First-principles data

tungsten carbide (WC) in P6_3/mmc
functional: MS1
formation enthalpy: 0.2 eV/atom
experiment: WC (P-6m2): formation enthalpy = -41 kJ/mol (298 K)